Calculated properties

LiSrBO3 (space group P21/c) | r2SCAN+D4 | conventional cell volume (Z = 4): 276.7 Å³
MoSTe (space group R3m) | r2SCAN+rVV10 | conventional cell volume (hexagonal axes, Z = 3): 193.5 Å³ | volume per atom: 21.50 Å³